First-principles data

When L10 NiZn is calculated with PBEsol, quasi-harmonic to first order, the direction-averaged linear CTE at room temperature from PBEsol is 13.2 ppm/K, the average α_L (PBEsol, 300–1000 K) is 14.0 ppm/K, the average Grüneisen parameter at room temperature (PBEsol) is 1.97 and the PBEsol temperature derivative of pressure at constant volume at room temperature is 6.66 MPa/K.